Computed values

- AlOF (P21/c): r²SCAN shear elastic modulus 58.2 GPa, Young modulus 151 GPa, Poisson's ratio ν 0.29, D_calc 3.24 g/cm^3, bulk modulus −V(∂P/∂V) 103 GPa, universal anisotropy index A^U 1.5